Crystal & Symmetry & Functional & Result \\
\hline
SrUO2(TeO3)2 & C2/m, #12 & r2SCAN+rVV10 & 5p orbital population per Te atom (occupied states) 1.9; VBM-referenced center of mass of the occupied Te 5p partial DOS -3.74 eV; 2p orbital population per O atom (occupied states) 4.8; VBM-referenced center of mass of the occupied O 2p partial DOS -2.23 eV \\
FeCoSn2 & P2/m, #10 & r²SCAN & 5p orbital population per Sn atom (occupied states) 2.8; mean energy of the filled tin 5p states measured from the Fermi level -3.76 eV \\
Ir3InB2 & Pmma, #51 & r²SCAN & 2p orbital population per B atom (occupied states) 2.4; mean energy of the filled boron 2p states measured from the Fermi level -5.58 eV \\
SrCa2AlO & P4/mmm & r²SCAN & 3p orbital population per Al atom (occupied states) 3.5; mean energy of the filled aluminum 3p states measured from the Fermi level -0.82 eV; 2p orbital population per O atom (occupied states) 5.4; mean energy of the filled oxygen 2p states measured from the Fermi level -4.36 eV \\
TiCoIrAl & F-43m, #216 & r²SCAN & 3d orbital population per Ti atom (occupied states) 2.9; mean energy of the filled titanium 3d states measured from the Fermi level -2.84 eV; 3d orbital population per Co atom (occupied states) 7.8; mean energy of the filled cobalt 3d states measured from the Fermi level -2.31 eV; 5d orbital population per Ir atom (occupied states) 8.1; mean energy of the filled iridium 5d states measured from the Fermi level -3.71 eV \\
La3CuAl & C2/m, #12 & r²SCAN & 5d orbital population per La atom (occupied states) 2.3; mean energy of the filled lanthanum 5d states measured from the Fermi level -1.34 eV; 4f orbital population per La atom (occupied states) 0.1; mean energy of the filled lanthanum 4f states measured from the Fermi level -1.08 eV; 3d orbital population per Cu atom (occupied states) 9.7; mean energy of the filled copper 3d states measured from the Fermi level -3.22 eV \\
Y2Ni4SnGe3 & P-4m2, #115 & r²SCAN & 4d orbital population per Y atom (occupied states) 2.1; mean energy of the filled yttrium 4d states measured from the Fermi level -2.72 eV; 3d orbital population per Ni atom (occupied states) 8.9; mean energy of the filled nickel 3d states measured from the Fermi level -2.07 eV; 5s orbital population per Sn atom (occupied states) 1.3; mean energy of the filled tin 5s states measured from the Fermi level -8.33 eV \\
RbCdZrF7 & Cmcm, #63 & r²SCAN & 2p orbital population per F atom (occupied states) 5.6; VBM-referenced center of mass of the occupied F 2p partial DOS -1.84 eV \\
La7Sn3 & C2/m, #12 & r²SCAN & 5p orbital population per Sn atom (occupied states) 2.8; mean energy of the filled tin 5p states measured from the Fermi level -1.86 eV \\
Mn6OF11 & C2, #5 & r2SCAN+U & 3d orbital population per Mn atom (occupied states) 5.1; VBM-referenced center of mass of the occupied Mn 3d partial DOS -2.83 eV; 2p orbital population per O atom (occupied states) 5.1; VBM-referenced center of mass of the occupied O 2p partial DOS -3.30 eV; 2p orbital population per F atom (occupied states) 5.7; VBM-referenced center of mass of the occupied F 2p partial DOS -5.37 eV \\
C8H8N8S2Zn & P-1, #2 & r2SCAN+rVV10 & 1s orbital population per H atom (occupied states) 0.7; VBM-referenced center of mass of the occupied H 1s partial DOS -6.71 eV; 3p orbital population per S atom (occupied states) 4.3; VBM-referenced center of mass of the occupied S 3p partial DOS -1.66 eV \\
SrZn2Ge2 & P4/nmm, #129 & r²SCAN & 3d orbital population per Zn atom (occupied states) 10; mean energy of the filled zinc 3d states measured from the Fermi level -7.76 eV; 4s orbital population per Ge atom (occupied states) 1.7; mean energy of the filled germanium 4s states measured from the Fermi level -8.58 eV; 4p orbital population per Ge atom (occupied states) 3.8; mean energy of the filled germanium 4p states measured from the Fermi level -2.87 eV \\
C20H12F4N2 & P21/c & r2SCAN+rVV10 & 2p orbital population per C atom (occupied states) 2.7; VBM-referenced center of mass of the occupied C 2p partial DOS -5.12 eV; 1s orbital population per H atom (occupied states) 0.7; VBM-referenced center of mass of the occupied H 1s partial DOS -5.99 eV; 2p orbital population per N atom (occupied states) 3.5; VBM-referenced center of mass of the occupied N 2p partial DOS -3.70 eV \\
YP5O14 (yttrium pentaphosphate) & C2/c, #15 & r²SCAN & 4d orbital population per Y atom (occupied states) 1.1; VBM-referenced center of mass of the occupied Y 4d partial DOS -3.66 eV; 3p orbital population per P atom (occupied states) 1.1; VBM-referenced center of mass of the occupied P 3p partial DOS -5.91 eV; 2p orbital population per O atom (occupied states) 4.9; VBM-referenced center of mass of the occupied O 2p partial DOS -3.04 eV \\
Cs2Pd3US6 & Fmmm & r2SCAN+rVV10 & 5p orbital population per Cs atom (occupied states) 6.0; VBM-referenced center of mass of the occupied Cs 5p partial DOS -8.63 eV; 4d orbital population per Pd atom (occupied states) 8.8; VBM-referenced center of mass of the occupied Pd 4d partial DOS -3.29 eV; 6d orbital population per U atom (occupied states) 2.5; 5f orbital population per U atom (occupied states) 2.8 \\
Ag2HgSeI2 & Cmc2_1, #36 & r2SCAN+rVV10 & 5p orbital population per I atom (occupied states) 5.5; VBM-referenced center of mass of the occupied I 5p partial DOS -2.17 eV \\